DFT results

Within r2SCAN meta-GGA, W2Mn2Fe2GaAl in P-4m2 is found to have an average volume per atom of 13.2 Å³/atom.